First-principles data

## Ni3Sb (P63/mmc)
HSEsol results
calculated bandgap: 0.00 eV

## orthorhombic HfRhSi (#62)
PBEsol results
calculated bandgap: 0.00 eV

## orthorhombic Mg5Pt6Au (#71)
r2SCAN results
calculated bandgap: 0.00 eV

## Ba2MgAu3Zn4 (P-4m2)
r2SCAN results
calculated bandgap: 0.00 eV

## rhombohedral strontium fluorotitanate (SrTiF6) (#148)
HSE06 results
calculated bandgap: 7.24 eV

## cubic stannic sulfide (SnS2) (#227)
HSE06 results
calculated bandgap: 2.15 eV
lab value: SnS2 (berndtite, P-3m1): band gap = 2.1 eV

## Pd4In3Sn2 (C2/m)
HISS results
calculated bandgap: 0.00 eV

## Li4RhGeO6 (C2)
HSE06 results
calculated bandgap: 1.72 eV

## orthorhombic Rb2Mg3GeP4 (#21)
HSE06 results
calculated bandgap: 1.64 eV

## tetragonal YCrRh6 (#123)
PBEsol results
calculated bandgap: 0.00 eV

## tetragonal ErV2Ga4 (#139)
r2SCAN results
remark: 4f levels left out
calculated bandgap: 0.00 eV

## tetragonal La5Sc4Ga4 (#87)
r2SCAN results
calculated bandgap: 0.00 eV

## tetragonal Ta5W4Pt (#123)
r2SCAN results
calculated bandgap: 0.00 eV

## CrAsSe3 (Pnma)
HSE06 results
calculated bandgap: 1.07 eV

## orthorhombic BaCaZnSb2 (#36)
r2SCAN+SOC results
calculated bandgap: 0.26 eV

## hexagonal CoIr3Ge2 (#187), at 8 GPa
PBEsol+DMFT results
calculated bandgap: 0.00 eV

## triclinic C7H10N2O2 (#2)
HSE06 results
calculated bandgap: 4.62 eV

## rhombohedral PbIn2SnO6 (#148), at 6 GPa
HSE06 results
calculated bandgap: 2.98 eV

## monoclinic MgZn3Hf4N8 (#5)
revTPSS results
calculated bandgap: 2.22 eV

## YHf4Co5 (P4/mmm), (110) surface, 8.9 Å film
HSE12s results
calculated bandgap: 0.00 eV

## monoclinic Ra2SrSeS2 (#15)
HSE06 results
calculated bandgap: 3.15 eV

## monoclinic K2Y(CO3)(PO4) (#11)
HSE06 results
calculated bandgap: 6.27 eV

## trigonal BiIrS2 (#156)
HSE06 results
calculated bandgap: 0.00 eV

## monoclinic C4HN5 (#14)
HSE06+D3(BJ) results
calculated bandgap: 5.17 eV